DFT results

Within r2SCAN+U+rVV10, Na2Mn2(C2O4)3·2H2O in P21/c is found to have an EFG tensor eigenvalue V_zz for Na of -0.98 ×10²¹ V/m², a η of the EFG at Na of 0.23, a modulus of the sodium nuclear quadrupole coupling e²Qq/h of 2.47 MHz, a Na NQR frequency ν_NQR (highest line) of 1.25 MHz, an EFG tensor eigenvalue V_zz for Mn of 3.24 ×10²¹ V/m² and a η of the EFG at Mn of 0.40. PbGe₄O₉ (lead tetragermanate) in #5 was studied in r2SCAN meta-GGA (remark: signs depend on the cell's orientation), where its electronic contribution to the Pockels coefficient r22 equals 0.13 pm/V, its electronic contribution to the Pockels coefficient r61 equals -0.20 pm/V, its electronic contribution to the Pockels coefficient r12 equals -0.20 pm/V, its electronic contribution to the Pockels coefficient r63 equals -0.22 pm/V, its electronic contribution to the Pockels coefficient r52 equals -0.22 pm/V and its electronic contribution to the Pockels coefficient r41 equals -0.20 pm/V. Ag2BeSiSe4 in I-4 was studied in r2SCAN meta-GGA, where its stiffness coefficient c11 equals 88.0 GPa, its stiffness coefficient c12 equals 53.3 GPa, its stiffness coefficient c13 equals 52.2 GPa, its stiffness coefficient c33 equals 70.1 GPa, its stiffness coefficient c44 equals 19.7 GPa and its stiffness coefficient c66 equals 30.8 GPa. Within r2SCAN meta-GGA, Ag₂S₃Se in #9 is found to have an energy above the convex hull of 71 meV atom⁻¹, a crystal binding energy relative to isolated atoms of 2.87 eV/atom and a mass density of 4.81 g/cc. Within r2SCAN meta-GGA, La2Ti2O7 in Cmc21 is found to have an E_f of -3.63 eV/atom. Ca2Ni4GaSn3 in P-4m2 was studied in r2SCAN meta-GGA, where its real part ε_1 of the complex permittivity for 633 nm light equals -8.8 and its imaginary relative permittivity (2nk) at 633 nm equals 12. Ba₂HfO₆Pd in #225 was studied in r2SCAN meta-GGA, where its avg. Bader charge (Ba) equals 1.58 e, its avg. Bader charge (Pd) equals 1.54 e, its avg. Bader charge (Hf) equals 2.63 e and its avg. Bader charge (O) equals -1.22 e. LiLaSe2 in P21/c was studied in r2SCAN meta-GGA, where its cell volume per atom equals 24.5 A^3/atom.